First-principles data

BaMn₃Se₄ (space group Cmcm, #63) by r2SCAN => formation energy from the elements -1.2 eV/atom